Calculated properties

Crystal	Space group	System	Functional	Remark	Result
trigonal Ta3Si5C8	P3m1	-	HSE06	-	density of states within about 0.4 eV of the Fermi energy 0.219 states/eV per atom
trigonal PdSnF6	P-31c	Bi replacing Pd, x_Bi = 25%	r2SCAN	doubtful: the average over energy may be far from the value at the Fermi level itself, and can even change the other way	density of states within about 0.4 eV of the Fermi energy 0.485 states/eV per atom
tetragonal CaGa3Al	I4mm	-	AM05	-	density of states within about 0.4 eV of the Fermi energy 0.239 states/eV per atom
cubic Sr6AlFeO2	Fm-3m	-	N12	-	density of states within about 0.4 eV of the Fermi energy 0.929 states/eV per atom; spin polarisation of the electronic states near the Fermi level -53.81 %; highest zone-center phonon frequency of the computed cell 302.8 cm-1; max. atomic spin moment m_s 2.551 Bohr magnetons
hexagonal TaNb2N3	P6_3/mmc	-	PBEsol	-	density of states within about 0.4 eV of the Fermi energy 0.213 states/eV per atom
tetragonal Sn6GaBi	P4/mmm	-	LDA	-	density of states within about 0.4 eV of the Fermi energy 0.562 states/eV per atom
trigonal NiTi	P31m	uniaxially strained by +2% along [0001]	PBEsol	-	density of states within about 0.4 eV of the Fermi energy 1.152 states/eV per atom; max. atomic spin moment m_s 0.000 Bohr magnetons; elastic strain energy 1.057 meV/atom; uniaxial tensile stress (negative in compression) 1.688 GPa
monoclinic NbTi3O8	Cm	neutral missing Ti atom (site 1 of 3), 36-atom supercell	r2SCAN	-	density of states within about 0.4 eV of the Fermi energy 0.390 states/eV per atom
hexagonal TaSi2	-	Sb replacing Ta, x_Sb = 16.7%	LDA	-	density of states within about 0.4 eV of the Fermi energy 0.272 states/eV per atom
tetragonal Sr2CaCu2	P4/mbm	neutral Sr on the Ca site, 30-atom supercell	PBEsol	-	density of states within about 0.4 eV of the Fermi energy 0.635 states/eV per atom
orthorhombic ordered YAs0.25Sb0.75	Cmmm	-	PBEsol	-	density of states within about 0.4 eV of the Fermi energy 0.167 states/eV per atom
trigonal In3AlN3P	P3m1	O replacing N (next to 1 Al), on 1 of 12 sublattice sites	r²SCAN+D4	-	density of states within about 0.4 eV of the Fermi energy 0.098 states/eV per atom
orthorhombic LiPdAu	Imma	superlattice period 1 + 1	PBEsol	-	density of states within about 0.4 eV of the Fermi energy 0.372 states/eV per atom
orthorhombic Cu5Co6Ga	Cmmm	-	HSEsol	doubtful: it relaxed to a cell whose proportions differ from the given one's by over 8%	density of states within about 0.4 eV of the Fermi energy 0.262 states/eV per atom; spin polarisation of the electronic states near the Fermi level -19.05 %; max. atomic spin moment m_s 2.156 Bohr magnetons
AgCu6	I4/mmm	-	r2SCAN	-	density of states within about 0.4 eV of the Fermi energy 0.281 states/eV per atom
CdZn2P2	C2/m	-	PBEsol	-	density of states within about 0.4 eV of the Fermi energy 0.151 states/eV per atom
tetragonal Ba2SrLa3Ca6	I4mm	-	SOGGA	-	density of states within about 0.4 eV of the Fermi energy 1.471 states/eV per atom
tetragonal ScTiCu4In2	P4/mmm	P4/mmm ordering, 67% unlike pairs	r2SCAN	-	density of states within about 0.4 eV of the Fermi energy 0.712 states/eV per atom; relative energy taking the P4/mmm atomic ordering with 100% unlike-species pairs as zero 170.1 meV/atom
monoclinic Mg6Ag5Sn	C2/m	neutral missing Ag atom (site 3 of 3), 24-atom supercell	HSE06	-	density of states within about 0.4 eV of the Fermi energy 0.255 states/eV per atom
ZrTiTe2	P-6m2	2 + 2 superlattice	r2SCAN	-	density of states within about 0.4 eV of the Fermi energy 0.370 states/eV per atom
monoclinic AuSn3	C2	neutral Au interstitial, 32-atom supercell	HISS	-	density of states within about 0.4 eV of the Fermi energy 0.348 states/eV per atom
hexagonal Zr3SnTe8	P6_3mc	-	MGGAC	-	density of states within about 0.4 eV of the Fermi energy 0.241 states/eV per atom
orthorhombic Fe6CrMo2Mn3	Immm	-	r2SCAN	doubtful	density of states within about 0.4 eV of the Fermi energy 0.959 states/eV per atom; spin polarisation of the electronic states near the Fermi level -0.01 %; Voigt–Reuss–Hill shear modulus 48.30 GPa; modulus of elasticity (Hill average) 127.8 GPa; highest zone-center phonon frequency of the computed cell 292.3 cm-1; max. atomic spin moment m_s 2.994 Bohr magnetons
monoclinic TiNbCN	C2/m	-	HSE06	-	density of states within about 0.4 eV of the Fermi energy 0.298 states/eV per atom